Calculated properties

Task: estimate the DFT-PBE result for Cu on Cu(100) at +2% strain, at 635 K and 100 ML/s.
Answer: on-terrace diffusion activation energy E<sub>a</sub> 0.589 eV and migration barrier over a descending step 0.601 eV

Q: What does DFT-PBE give for rhodium deposited at 3 monolayers per second on the (100) face of rhodium at 680 K?
A: The on-terrace diffusion activation energy E<sub>a</sub> is 0.912 eV and the migration barrier over a descending step is 1.21 eV.

Q: What does VASP (PBE) give for the Au/Pd(100) system at a strain of −2%, a growth temperature of 320 K and a deposition flux of 0.5 monolayers/s?
A: The on-terrace diffusion activation energy E<sub>a</sub> is 0.552 eV, the migration barrier over a descending step is 0.488 eV, the log10 of the number of islands per cm² is 12.81, the seed-layer fraction not covered at 1 monolayers is 7.95 % and the proportion of atoms substituted into the seed layer by exchange is 0.0 %.